CuPdP2O7 in C2
functional: r2SCAN shifted to the HSE06 gap
long-wavelength limit of the optical refractive index n∞: 1.84
high-frequency dielectric constant: 3.40
index of refraction n for 589 nm light: 1.90
long-wavelength refractive-index anisotropy: 0.296
birefringence (λ = 589 nm): 0.349
Abbe number: 19

Mg2HgZn2Se5 in C2, monoclinic, (30-2) surface plane
functional: r2SCAN+rVV10
γ_surf: 0.52 J/m^2

ScWN3 in R3c, rhombohedral, nitrogen interstitial (N_i)
functional: DD-RSH-CAM
remark: further charges may be stable
transition level ε(5+/+) measured from the VBM: 1.75 eV
transition level ε(5+/+) measured down from the CBM: 0.64 eV
transition level ε(+/−) measured from the VBM: 1.87 eV
transition level ε(+/−) measured down from the CBM: 0.52 eV

Ca2AgSbO6 in P2_1/m, monoclinic
functional: HSE06 hybrid DFT
high-frequency dielectric constant: 5.36
refractive index: 2.32
n_max − n_min: 0.643
sub-bandgap reflectance: 0.158
electronic polarizability: 18.1 Å³ per formula unit

Y5Rh2Cu in I4/mcm, tetragonal
functional: r2SCAN meta-GGA
ε1 at 633 nm: -2.4
imaginary relative permittivity (2nk) at 633 nm: 18

Sr3Zn2Ge3 in Cmcm
functional: r2SCAN meta-GGA
per-atom electron population of the occupied Zn(3d) states: 10
DOS-weighted average of E − EF over occupied Zn 3d states: -7.86 eV
per-atom electron population of the occupied Ge(4s) states: 1.7
DOS-weighted average of E − EF over occupied Ge 4s states: -8.64 eV
per-atom electron population of the occupied Ge(4p) states: 3.9
DOS-weighted average of E − EF over occupied Ge 4p states: -2.49 eV

In3AlN3As in Pm, monoclinic, -2.4% (100) biaxial strain
functional: r2SCAN meta-GGA
maximum first-shell As–neighbour separation r_max: 2.571 Å
relative change in the (100) interplanar spacing: 1.523 %

tetragonal Zr5Te4(100) on top of cubic GaN(110)
functional: r2SCAN+rVV10
shortest interatomic distance across the interface: 2.26 Å
interfacial dipole: -0.57 eV

MgCdSe2 in I-42d, tetragonal
functional: AM05
frequency of the highest optical mode at Γ in the computed cell: 295.5 cm^-1

C5H8LiNO4 in P1, triclinic
functional: HSE06 hybrid DFT
calculated smallest direct gap: 6.86 eV
calculated band gap with SOC: 6.84 eV

Ba3Si2As4 in C2/c
functional: r2SCAN+rVV10
single-axis rms displacement u_rms (Ba, 298 K): 0.115 Å
single-axis rms displacement u_rms (Si, 298 K): 0.095 Å
single-axis rms displacement u_rms (As, 298 K): 0.102 Å

Rh8Ge in I4/mmm, tetragonal, +3% (110) biaxial strain
functional: HISS
N(E) within ~0.2 eV of EF: 0.783 states/eV per atom